DFT results

GW (G₀W₀@PBE) gives antifluorite sodium selenide (under biaxial strain of +1% in the (111) plane, other dimensions fixed) a calculated smallest direct gap of 3.469 eV.
LDA predicts that InAl2As3 (I-4m2, tetragonal) has a calculated smallest direct gap of 0.969 eV.
GW (G₀W₀@PBE) predicts that cubic diamond (carbon) ((001)-plane biaxial strain: -0.8%) has a calculated smallest direct gap of 7.333 eV. Experiment gives unstrained C (diamond, Fd-3m) a smallest direct gap of 7.4 eV (single crystal, 300 K, type IIa, optical).
HSE06@PBE predicts that A-lanthana (pressurized to 4 GPa) has a calculated smallest direct gap of 5.774 eV. Measurements on La2O3 (C-form, Ia-3) find an optical gap of 5.6 eV (film, onset of strong absorption, UV absorption edge).